Computed values

Task: estimate the DFT-r2SCAN result for a neutral N vacancy in tetragonal lanthanum palladium gallium nitride LaPdGaN (space group P4/nmm) (32 atoms/cell).
Answer: largest displacement magnitude among host-lattice atoms 0.211 Å

Q: What does DFT-HSE06 give for a neutral F vacancy (site 8 of 10) in CrZnSF5 (space group P1) (32-atom cell)?
A: The largest displacement magnitude among host-lattice atoms is 2.421 Å.

Q: What does DFT-r2SCAN give for a neutral La interstitial in La2Pd6Sn (space group P-3) (27-atom cell)?
A: The largest displacement magnitude among host-lattice atoms is 0.965 Å.

Q: What does r2SCAN+rVV10 give for a neutral Ta self-interstitial in orthorhombic tantalum nickel telluride TaNiTe2 (space group Pmna) (32 atoms/cell)?
A: The largest displacement magnitude among host-lattice atoms is 0.653 Å.